Computed values

Q: What does r²SCAN+rVV10 give for AgBiPtTe3 (space group Pnma)?
A: The density of states at the Fermi level is 0.18 per eV per atom.

Q: What does r²SCAN give for Sr2Rh2Ge (space group C2/c, No. 15)?
A: The density of states at the Fermi level is 0.60 per eV per atom.

Q: What does r²SCAN give for SrCa2Ga3 (space group Cmmm, No. 65)?
A: The density of states at the Fermi level is 0.47 per eV per atom.

Task: estimate the r²SCAN result for VNiZn (space group I4mm, No. 107).
Answer: density of states at the Fermi level 0.73 per eV per atom

Task: estimate the r²SCAN result for Sr2PtSi3 (space group Fmmm).
Answer: density of states at the Fermi level 0.35 per eV per atom

Q: What does r²SCAN give for LaPt2GaGe (space group P4/nmm)?
A: The density of states at the Fermi level is 0.54 per eV per atom.

Task: estimate the r²SCAN result for La3Rh4Al7 (space group C2/m, No. 12).
Answer: density of states at the Fermi level 0.51 per eV per atom

Q: What does r²SCAN give for Y3ZnSn3 (space group C2/m, No. 12)?
A: The density of states at the Fermi level is 0.47 per eV per atom.

Q: What does r²SCAN give for Ti4CoIr3 (space group I4/mmm, No. 139)?
A: The density of states at the Fermi level is 0.71 per eV per atom.

Q: What does r²SCAN give for Pd3Zn4 (space group Immm, No. 71)?
A: The density of states at the Fermi level is 0.23 per eV per atom.

Task: estimate the r²SCAN result for PdHg (space group P213, No. 198).
Answer: density of states at the Fermi level 0.41 per eV per atom

Task: estimate the r²SCAN result for Sr2CaAu (space group Cmcm, No. 63).
Answer: density of states at the Fermi level 1.05 per eV per atom

Q: What does r²SCAN give for La2PdAu (space group Pmc21)?
A: The density of states at the Fermi level is 0.84 per eV per atom.

Task: estimate the r²SCAN result for SrLa12Co6 (space group Im-3, No. 204).
Answer: density of states at the Fermi level 0.78 per eV per atom